Calculated properties

Cu3 Sn1 (No. 194)
functional: SevenNet-0 (machine-learned potential)
unit cell volume (8 atoms): 115.9 Å³

LiNbO3-type magnesium metatitanate (No. 161)
functional: rigid-ion Morse (force field)
unit cell volume (hexagonal axes): 308.6 Å³
number of formula units Z: 6
volume per atom: 10.29 Å³

Cu2AuAl (P4/mmm)
functional: DFT (r2SCAN)
unit cell volume: 54.75 Å³
number of atoms in the cell: 4

Ga3 In1 N4 (No. 8)
functional: DFT-PBEsol
unit cell volume: 197.6 Å³
number of formula units Z: 2
volume per atom: 12.35 Å³

Bi2 Sn1 Te4 (No. 166)
functional: optB86b-vdW
unit cell volume (hexagonal axes, Z = 3): 709.6 Å³

F5 Hg5 Li1 O3 (No. 160)
functional: SevenNet-0 (machine-learned potential)
unit cell volume (hexagonal axes): 678.6 Å³
number of formula units Z: 3

Co3 Th1 (No. 12)
functional: DFT (r2SCAN)
unit cell volume (Z = 6): 366.5 Å³
volume per atom: 15.27 Å³

Ge2 Sn3 (No. 160)
functional: optPBE-vdW
unit cell volume (hexagonal axes): 952.0 Å³
number of formula units Z: 6

LiZnBO3 (Cc)
functional: hybrid DFT (HSE06)
unit cell volume: 248.4 Å³
number of atoms in the cell: 24

C1 Ge2 Si1 (No. 115)
functional: revPBE+D3(BJ)
unit cell volume: 64.73 Å³
number of formula units Z: 1

Al2 Ga1 Ni2 (No. 164)
functional: DFT (r2SCAN)
unit cell volume (10 atoms): 134.8 Å³

Bi1 Pt2 Sb1 Sc2 (No. 216)
functional: hybrid DFT (HSE06)
unit cell volume (Z = 16): 2098 Å³
volume per atom: 21.85 Å³

In2Ga2SSe3 (P3m1)
functional: r²SCAN+D3(BJ)
unit cell volume (8 atoms): 209.3 Å³

Cu1 Mo2 Ti3 (No. 123)
functional: r²SCAN-L
unit cell volume (6 atoms): 92.82 Å³

L12 HoAl$_{3}$
functional: DFT (r2SCAN)
unit cell volume: 75.08 Å³
number of atoms in the cell: 4
volume per atom: 18.77 Å³

Ni1 O6 Sb1 Sc2 (No. 176)
functional: r²SCAN+U+rVV10
unit cell volume: 708.0 Å³
number of formula units Z: 6
volume per atom: 11.80 Å³

Fe1 Ti3 (No. 71)
functional: HSEsol
unit cell volume (Z = 2): 115.0 Å³

Dy1 Zn1 (No. 221)
functional: DFT (r2SCAN)
unit cell volume: 44.50 Å³
number of atoms in the cell: 2

H1 Nb2 Sn1 V1 (No. 40)
functional: DFT (r2SCAN)
unit cell volume (Z = 4): 291.4 Å³

Ge1 Mo1 (No. 187)
functional: MACE-MPA-0 (machine-learned potential)
unit cell volume (Z = 1): 31.07 Å³

F4 H2 K1 Rb1 (No. 97)
functional: hybrid DFT (HSE06)
unit cell volume (16 atoms): 240.2 Å³

monoclinic indium monoselenide
functional: rev-vdW-DF2
unit cell volume (Z = 4): 215.0 Å³
volume per atom: 26.87 Å³

silver diphosphide (No. 14)
functional: DFT-PBE
unit cell volume: 231.5 Å³
number of formula units Z: 4

Al4 Cu1 Ti5 (No. 123)
functional: SevenNet-l3i5 (machine-learned potential)
unit cell volume (10 atoms): 158.3 Å³
volume per atom: 15.83 Å³

Au2ZnSiS2Te2 (C2)
functional: DFT-PBEsol
unit cell volume (16 atoms): 384.1 Å³

TaNi2P2 (P-3m1)
functional: SevenNet-l3i5 (machine-learned potential)
unit cell volume (Z = 1): 68.47 Å³

Ag5 In1 Mg4 (No. 123)
functional: DFT (r2SCAN)
unit cell volume (10 atoms): 184.2 Å³
volume per atom: 18.42 Å³

Mg2 Pb1 S1 Se2 (No. 164)
functional: r²SCAN+rVV10
unit cell volume: 132.7 Å³
number of formula units Z: 1

K2NaSbS3 (Cc)
functional: DFT (r2SCAN)
unit cell volume (Z = 4): 790.4 Å³

Ga2 Li1 (No. 191)
functional: PBE+D3(BJ)
unit cell volume (Z = 1): 48.77 Å³

Bi2 Fe1 Mn1 O6 (No. 148)
functional: DFT-PBEsol
unit cell volume (hexagonal axes): 346.6 Å³
number of atoms in the cell: 30

Cu1 Ge1 Ti1 (No. 62)
functional: r²SCAN+rVV10
unit cell volume: 170.9 Å³
number of formula units Z: 4